{"compound": "Ba4SeS3", "space_group": "Cmmm", "system": "holes", "method": "r2SCAN with spin–orbit coupling", "highest power factor over relaxation time (300 K) [×10¹⁰ W/(m K² s)]": 23, "highest power factor over relaxation time (600 K) [×10¹⁰ W/(m K² s)]": 56, "highest power factor over relaxation time (900 K) [×10¹⁰ W/(m K² s)]": 76}
{"compound": "Se4Te2W3", "space_group": "P-6m2, #187", "system": "selenium-on-tungsten antisite, Wyckoff site 1a, (x, y, z) = (0, 0, 0), atomic chemical potentials minimizing the defect formation energy", "method": "r2SCAN+rVV10 with HSE06 band edges", "formation energy with Fermi level at valence band top (charge +2) [eV]": 3.08, "formation energy with Fermi level at valence band top (charge +1) [eV]": 3.34, "formation energy with Fermi level at valence band top (charge 0) [eV]": 3.80, "formation energy with Fermi level at valence band top (charge -1) [eV]": 4.67, "formation energy with Fermi level at valence band top (charge -2) [eV]": 5.54}
{"compound": "AlB12H12", "space_group": "P-1, #2", "method": "r2SCAN+rVV10", "mean Bader basin volume (Al) [Å³]": 12.2, "mean Bader basin volume (B) [Å³]": 6.6, "mean Bader basin volume (H) [Å³]": 10.3}
{"compound": "clinopyroxene Ge2InNaO6", "method": "r2SCAN meta-GGA", "formation energy [eV/atom]": -1.91}
{"compound": "Ca2Ir3PdSi4", "space_group": "P-4m2, #115", "method": "r2SCAN meta-GGA", "electrons per atom (filled shells, Ir 5d)": 8.2, "band centre from the Fermi level (filled shells, Ir 5d) [eV]": -3.44, "electrons per atom (filled shells, Pd 4d)": 9.3, "band centre from the Fermi level (filled shells, Pd 4d) [eV]": -4.38, "electrons per atom (filled shells, Si 3p)": 2.9, "band centre from the Fermi level (filled shells, Si 3p) [eV]": -4.15}
{"compound": "AlCoRuZr", "space_group": "F-43m, #216", "method": "HSE06 hybrid DFT", "computed least direct gap [eV]": 0.90}
{"compound": "tetragonal potassium trifluorocuprate(II)", "space_group": "I4/mcm, #140", "method": "r2SCANh", "formation energy [eV/atom]": -2.46}
{"compound": "Cu2AlGaS4", "space_group": "I-4", "method": "DFT (PBEsol)", "remark": "doubtful", "mean electronic relative permittivity": 7.763, "long-wavelength refractive index (mean over directions)": 2.786}
{"compound": "AgF5Rb", "space_group": "C2/m, #12", "method": "HSE06 hybrid DFT", "remark": "doubtful: it relaxed to a cell whose proportions differ from the given one's by over 8%", "computed band gap [eV]": 0.00}
{"compound": "orthorhombic lanthanum orthotantalate", "system": "tungsten-for-tantalum substitution", "method": "r2SCAN with HSE06 band edges", "remark": "further charges may be stable; The perfect crystal gains by a distortion that a defect or a carrier set off in another calculation, so it is probably unstable at 0 K, and these numbers are for the undistorted form", "unpaired electrons (charge +1)": 0.00, "unpaired electrons (charge 0)": 1, "unpaired electrons (charge -1)": 2}
{"compound": "SrO (strontium monoxide)", "space_group": "R-3m, #166", "method": "r2SCAN meta-GGA", "computed band gap [eV]": 3.62, "measured": "SrO (Fm-3m): band gap = 5.8 eV"}
{"compound": "GaAs0.0625P0.9375/In0.25Al0.75P heterojunction grown on GaP(001)", "method": "HSE06 with spin–orbit coupling", "electron barrier from the first layer into the second [eV]": -0.484, "hole barrier from the first layer into the second [eV]": 0.347, "computed first layer's gap [eV]": 2.154, "computed second layer's gap [eV]": 2.017}
{"compound": "Br8Ga2Mg", "space_group": "C2/m, #12", "method": "r2SCAN with spin–orbit coupling", "r2SCAN gap with the coupling [eV]": 3.40}
{"compound": "2H-zinc monosulfide", "system": "strained +3% in shear between [0001] and [11-20]", "method": "PBEsol+D3(BJ)", "computed smallest direct gap [eV]": 2.034, "measured": "unstrained ZnS (2H, P63mc): band gap = 3.91 eV (2 K, gap at Gamma)"}
{"compound": "cubic CdSe(110) on a rhombohedral BaSnF6(01-12) substrate", "method": "r2SCAN+rVV10", "work of separation [J/m²]": 0.33, "shortest distance across [Å]": 2.37, "interface dipole [eV]": 0.12}
{"compound": "Al2TeY5", "space_group": "I4/mcm, #140", "method": "r2SCAN meta-GGA", "elastic constant (C11) [GPa]": 106, "elastic constant (C12) [GPa]": 28.0, "elastic constant (C13) [GPa]": 49.2, "elastic constant (C33) [GPa]": 53.3, "elastic constant (C44) [GPa]": 40.8, "elastic constant (C66) [GPa]": 34.6}
{"compound": "BaO3Zn2", "space_group": "Immm, #71", "system": "thulium-for-barium substitution", "method": "HSE06 hybrid DFT", "remark": "4f levels left out", "transition level above valence band (+1/0) [eV]": 3.15, "transition level below conduction band (+1/0) [eV]": 0.00}
{"compound": "Ca3Cu4Ga4", "space_group": "I-43m, #217", "method": "r2SCAN meta-GGA", "nearest neighbours (Cu–Ga) [Å]": 2.33, "nearest neighbours (Ca–Ga) [Å]": 3.08}
{"compound": "CoPt2W", "space_group": "Cmcm, #63", "method": "AM05", "density of states within about 0.2 eV of the Fermi level [states/eV per atom]": 0.913, "spin polarisation near the Fermi level [%]": -33.67, "largest spin moment on one atom [μB]": 0.419}
{"compound": "NPt2Ta3", "space_group": "P4_132, #213", "method": "r2SCAN meta-GGA", "mean Bader basin volume (Ta) [Å³]": 12.8, "mean Bader basin volume (Pt) [Å³]": 18.9, "mean Bader basin volume (N) [Å³]": 9.8}
{"compound": "C4CdN8Zn3", "space_group": "C222, #21", "method": "r2SCAN+rVV10", "largest acousto-optic figure of merit for longitudinal sound [10⁻¹⁵ s³/kg]": 3.80, "largest Brillouin figure n⁷p²/ρv [10⁻⁹ m² s/kg]": 228.9, "change of the mean refractive index with pressure [10⁻³ per GPa]": 5.85, "largest stress-optic coefficient [per TPa]": 92.5}
{"compound": "AlBC", "space_group": "P-6m2", "method": "r2SCAN meta-GGA", "states at the Fermi level per eV per atom of its element (Al 3p)": 0.16, "states at the Fermi level per eV per atom of its element (B 2p)": 0.017, "states at the Fermi level per eV per atom of its element (C 2p)": 0.12}
{"compound": "SnSe2/Mo0.75W0.25S2 van der Waals heterostructure", "method": "HSE06 with r2SCAN's spin-orbit shift", "computed lower sheet's gap [eV]": 2.06, "computed upper sheet's gap [eV]": 1.45}
{"compound": "Ge2La7Pt2", "space_group": "Imm2, #44", "method": "r2SCAN meta-GGA", "net magnetic moment [μB/atom]": 0.28}